{"compound": "Ca₂CoTiO₆", "space_group": "No. 14", "method": "r2SCAN+U", "mean Bader basin volume (Ca) [Å³]": 11.0, "mean Bader basin volume (Co) [Å³]": 6.6, "mean Bader basin volume (Ti) [Å³]": 6.7, "mean Bader basin volume (O) [Å³]": 11.7}
{"compound": "YGe₃(021) deposited on CaSnF₆(011̄2)", "method": "r2SCAN+rVV10", "remark": "this method failed a lab check: work of separation", "work of separation [J/m²]": 0.49}
{"compound": "Zr₂NbRu₅Si₂", "space_group": "No. 127", "system": "99Ru Mössbauer spectrum", "method": "r²SCAN", "mean isomer shift against Ru metal [mm/s]": -0.21}
{"compound": "In₃Ga₃Se₄Te₂", "system": "sheet", "method": "DFT-LDA", "remark": "doubtful: it includes the strain energy of another functional's geometry", "formation energy [eV per atom]": -0.4}
{"compound": "Ca₃LaZn₄", "space_group": "No. 123", "method": "r²SCAN", "site moments (La) [μB]": 0.11}
{"compound": "ordered Ba₀.₅Sr₀.₅F₂", "space_group": "No. 123", "system": "at 300 K", "method": "r²SCAN", "frequency below which heat is carried (50%) [cm-1]": 55, "frequency below which heat is carried (90%) [cm-1]": 184}
{"compound": "SrCuScTe3", "space_group": "Pnma", "method": "a fit to the RPA's screening (on r2SCAN's bands)", "inverse range of the screening [Å⁻¹]": 1.21}
{"compound": "NaCaUCl₆", "space_group": "No. 163", "method": "r2SCAN+U", "electron mass (in the ab plane) [m_e]": 3.1, "electron mass (along c) [m_e]": 5.0}
{"compound": "RbAg3Cd(CN)6", "space_group": "P312", "method": "r²SCAN", "electrons per atom (filled shells, Rb 4p)": 6.0, "band centre from the valence band top (filled shells, Rb 4p) [eV]": -9.40, "electrons per atom (filled shells, Ag 4d)": 9.7, "band centre from the valence band top (filled shells, Ag 4d) [eV]": -2.73, "electrons per atom (filled shells, Cd 4d)": 9.9, "band centre from the valence band top (filled shells, Cd 4d) [eV]": -6.72}
{"compound": "V3C", "space_group": "Cmcm", "system": "(110) surface, 8.4 Å film", "method": "r²SCAN", "work function [eV]": 3.8}
{"compound": "V₅Mn₄Ir", "space_group": "No. 123", "method": "r²SCAN", "electrons per atom (filled shells, V 3d)": 3.9, "band centre from the Fermi level (filled shells, V 3d) [eV]": -2.09, "electrons per atom (filled shells, Mn 3d)": 5.8, "band centre from the Fermi level (filled shells, Mn 3d) [eV]": -2.57, "electrons per atom (filled shells, Ir 5d)": 8.0, "band centre from the Fermi level (filled shells, Ir 5d) [eV]": -3.99}
{"compound": "Li₃UO₄", "space_group": "No. 139", "method": "r2SCAN+U", "sizes of spin moments (with spin-orbit coupling, U) [μB]": 0.79}